Computed values

Within DFT-HSE06, a substitutional sulfur impurity at the oxygen site (S_O) in non-crystalline GeO2 (remark: this method failed its lab check; a learned potential made the glass) is found to have a standard deviation over sites of the +2/+1 transition level above the valence band edge of 0.62 eV, a standard deviation over sites of the +1/0 transition level above the valence band edge of 0.30 eV and a standard deviation over sites of the +2/0 transition level above the valence band edge of 0.35 eV.
Within DFT-HSE06, Zr on Te's site in amorphous TeO2 (remark: this method failed its lab check; a learned potential made the glass; the carrier often lies away from the defect) is found to have a standard deviation over sites of the +1/0 transition level above the valence band edge of 0.08 eV and a standard deviation over sites of the 0/-1 transition level above the valence band edge of 0.25 eV.
Br on O's site in amorphous Hf2Si2O5N2 was studied in DFT-HSE06 (remark: this method failed its lab check in oxides; a learned potential made the glass; the carrier often lies away from the defect), where its standard deviation over sites of the +1/0 transition level above the valence band edge equals 0.28 eV, its standard deviation over sites of the 0/-1 transition level above the valence band edge equals 0.57 eV and its standard deviation over sites of the +1/-1 transition level above the valence band edge equals 0.31 eV.
Within DFT-HSE06, Pd on Si's site in amorphous Si3N4 (remark: this method failed its lab check in oxides; a learned potential made the glass; the carrier often lies away from the defect) is found to have a standard deviation over sites of the +1/0 transition level above the valence band edge of 0.30 eV.
Within DFT-HSE06, nickel at an interstitial site (Ni_i) in non-crystalline Si2N2O (remark: this method failed its lab check in oxides; a learned potential made the glass) is found to have a standard deviation over sites of the +2/+1 transition level above the valence band edge of 0.26 eV and a standard deviation over sites of the +1/0 transition level above the valence band edge of 0.51 eV.
A substitutional phosphorus impurity at the gallium site (P_Ga) in non-crystalline Ga2O3 was studied in DFT-HSE06 (remark: this method failed its lab check; a learned potential made the glass; often metastable), where its standard deviation over sites of the 0/-1 transition level above the valence band edge equals 0.34 eV.
A substitutional copper impurity at the hafnium site (Cu_Hf) in non-crystalline Al2HfO5 was studied in DFT-HSE06 (remark: this method failed its lab check; a learned potential made the glass), where its standard deviation over sites of the 0/-1 transition level above the valence band edge equals 0.26 eV, its standard deviation over sites of the -1/-2 transition level above the valence band edge equals 0.36 eV and its standard deviation over sites of the -2/-3 transition level above the valence band edge equals 0.54 eV.
Within DFT-HSE06, a missing oxygen atom (V_O) in non-crystalline La2Hf2O7 (remark: this method failed its lab check; a learned potential made the glass) is found to have a standard deviation over sites of the +2/+1 transition level above the valence band edge of 0.25 eV, a standard deviation over sites of the +1/0 transition level above the valence band edge of 0.30 eV, a standard deviation over sites of the 0/-1 transition level above the valence band edge of 0.20 eV, a standard deviation over sites of the -1/-2 transition level above the valence band edge of 0.33 eV and a standard deviation over sites of the 0/-2 transition level above the valence band edge of 0.24 eV.
A substitutional sodium impurity at the hafnium site (Na_Hf) in non-crystalline HfO2 was studied in DFT-HSE06 (remark: this method failed its lab check; a learned potential made the glass), where its standard deviation over sites of the -1/-2 transition level above the valence band edge equals 0.18 eV, its standard deviation over sites of the -2/-3 transition level above the valence band edge equals 0.20 eV and its standard deviation over sites of the -1/-3 transition level above the valence band edge equals 0.06 eV.
Within DFT-HSE06, lithium at an interstitial site (Li_i) in non-crystalline SrTiO3 (remark: this method failed its lab check; a learned potential made the glass; the carrier often lies away from the defect) is found to have a standard deviation over sites of the +1/0 transition level above the valence band edge of 0.21 eV.
A substitutional silicon impurity at the oxygen site (Si_O) in non-crystalline LaAlO3 was studied in DFT-HSE06 (remark: this method failed its lab check; a learned potential made the glass), where its standard deviation over sites of the +2/+1 transition level above the valence band edge equals 0.28 eV, its standard deviation over sites of the +1/0 transition level above the valence band edge equals 0.32 eV, its standard deviation over sites of the 0/-1 transition level above the valence band edge equals 0.35 eV, its standard deviation over sites of the -1/-2 transition level above the valence band edge equals 0.55 eV, its standard deviation over sites of the +2/0 transition level above the valence band edge equals 0.18 eV and its standard deviation over sites of the 0/-2 transition level above the valence band edge equals 0.38 eV.
Within DFT-HSE06, a substitutional sulfur impurity at the oxygen site (S_O) in non-crystalline In2O3 (remark: this method failed its lab check; a learned potential made the glass) is found to have a standard deviation over sites of the +1/0 transition level above the valence band edge of 0.10 eV and a standard deviation over sites of the +2/0 transition level above the valence band edge of 0.18 eV.
Within DFT-HSE06, a substitutional osmium impurity at the silicon site (Os_Si) in non-crystalline SiO2 (remark: this method failed its lab check; a learned potential made the glass; HSE06 spreads holes too much in silica) is found to have a standard deviation over sites of the +2/+1 transition level above the valence band edge of 0.13 eV, a standard deviation over sites of the +1/0 transition level above the valence band edge of 0.28 eV, a standard deviation over sites of the 0/-1 transition level above the valence band edge of 0.20 eV and a standard deviation over sites of the -1/-2 transition level above the valence band edge of 1.00 eV.